| formula | space group | method | result |
|---|---|---|---|
| CuZrTiS4 | Imma | r2SCAN | Cu 3d projected DOS at the Fermi level (states/eV per Cu atom) 0.075; Zr 4d projected DOS at the Fermi level (states/eV per Zr atom) 0.68; Ti 3d projected DOS at the Fermi level (states/eV per Ti atom) 1.78; S 3p projected DOS at the Fermi level (states/eV per S atom) 0.094 |
| YHfRh | Imma | r2SCAN | Y 4d projected DOS at the Fermi level (states/eV per Y atom) 0.83; Hf 5d projected DOS at the Fermi level (states/eV per Hf atom) 0.99; Rh 4d projected DOS at the Fermi level (states/eV per Rh atom) 0.25 |
| La3Au4Zn2 | Amm2 | r2SCAN | La 5d projected DOS at the Fermi level (states/eV per La atom) 1.06; La 4f projected DOS at the Fermi level (states/eV per La atom) 0.14; Au 5d projected DOS at the Fermi level (states/eV per Au atom) 0.055; Zn 3d projected DOS at the Fermi level (states/eV per Zn atom) 0.006 |
| Nb14VGa | P4/mmm | r2SCAN | Nb 4d projected DOS at the Fermi level (states/eV per Nb atom) 1.15; V 3d projected DOS at the Fermi level (states/eV per V atom) 1.10; Ga 4s projected DOS at the Fermi level (states/eV per Ga atom) 0.13; Ga 4p projected DOS at the Fermi level (states/eV per Ga atom) 0.40 |
| YScAu2Ga2 | P-3m1 | r2SCAN | Y 4d projected DOS at the Fermi level (states/eV per Y atom) 0.59; Sc 3d projected DOS at the Fermi level (states/eV per Sc atom) 0.48; Au 5d projected DOS at the Fermi level (states/eV per Au atom) 0.074; Ga 4s projected DOS at the Fermi level (states/eV per Ga atom) 0.009; Ga 4p projected DOS at the Fermi level (states/eV per Ga atom) 0.30 |
| Sc2Co3Cu | R-3m | r2SCAN | Sc 3d projected DOS at the Fermi level (states/eV per Sc atom) 0.58; Co 3d projected DOS at the Fermi level (states/eV per Co atom) 0.40; Cu 3d projected DOS at the Fermi level (states/eV per Cu atom) 0.10 |
| Gd7Pd3 | P63mc | r2SCAN | Gd 5d projected DOS at the Fermi level (states/eV per Gd atom) 0.67; Gd 4f projected DOS at the Fermi level (states/eV per Gd atom) 0.025; Pd 4d projected DOS at the Fermi level (states/eV per Pd atom) 0.083 |
| Mg4Pd2Sn3 | C2/m | r2SCAN | Pd 4d projected DOS at the Fermi level (states/eV per Pd atom) 0.19; Sn 5s projected DOS at the Fermi level (states/eV per Sn atom) 0.10; Sn 5p projected DOS at the Fermi level (states/eV per Sn atom) 0.47 |
| Cu3Ag2Au3 | Immm | r2SCAN | Cu 3d projected DOS at the Fermi level (states/eV per Cu atom) 0.11; Ag 4d projected DOS at the Fermi level (states/eV per Ag atom) 0.041; Au 5d projected DOS at the Fermi level (states/eV per Au atom) 0.068 |
| Ca2IrN2 | I4/mmm | r2SCAN | Ca 3d projected DOS at the Fermi level (states/eV per Ca atom) 0.18; Ir 5d projected DOS at the Fermi level (states/eV per Ir atom) 0.85; N 2p projected DOS at the Fermi level (states/eV per N atom) 0.35 |
| Ba6AuZn5 | Cmmm | r2SCAN | Ba 5d projected DOS at the Fermi level (states/eV per Ba atom) 1.00; Au 5d projected DOS at the Fermi level (states/eV per Au atom) 0.062; Zn 3d projected DOS at the Fermi level (states/eV per Zn atom) 0.006 |
| La2PtCuAs2O2 | P-4m2 | r2SCAN | La 5d projected DOS at the Fermi level (states/eV per La atom) 0.13; La 4f projected DOS at the Fermi level (states/eV per La atom) 0.054; Pt 5d projected DOS at the Fermi level (states/eV per Pt atom) 0.51; Cu 3d projected DOS at the Fermi level (states/eV per Cu atom) 0.24; As 4s projected DOS at the Fermi level (states/eV per As atom) 0.016; As 4p projected DOS at the Fermi level (states/eV per As atom) 0.63 |
| Ba8MgZn2 | C2/m | r2SCAN | Ba 5d projected DOS at the Fermi level (states/eV per Ba atom) 0.92; Zn 3d projected DOS at the Fermi level (states/eV per Zn atom) 0.004 |
| Y3Rh8In | R3m | r2SCAN | Y 4d projected DOS at the Fermi level (states/eV per Y atom) 0.57; Rh 4d projected DOS at the Fermi level (states/eV per Rh atom) 0.92; In 5s projected DOS at the Fermi level (states/eV per In atom) 0.40; In 5p projected DOS at the Fermi level (states/eV per In atom) 0.25 |
| Ba2Pd3AgSb4 | P-4m2 | r2SCAN+rVV10 | Ba 5d projected DOS at the Fermi level (states/eV per Ba atom) 0.34; Pd 4d projected DOS at the Fermi level (states/eV per Pd atom) 0.31; Ag 4d projected DOS at the Fermi level (states/eV per Ag atom) 0.086; Sb 5s projected DOS at the Fermi level (states/eV per Sb atom) 0.042; Sb 5p projected DOS at the Fermi level (states/eV per Sb atom) 0.53 |
| YMnCoC2 | I-4m2 | r2SCAN | Y 4d projected DOS at the Fermi level (states/eV per Y atom) 0.51; Mn 3d projected DOS at the Fermi level (states/eV per Mn atom) 0.84; Co 3d projected DOS at the Fermi level (states/eV per Co atom) 0.49; C 2p projected DOS at the Fermi level (states/eV per C atom) 0.14 |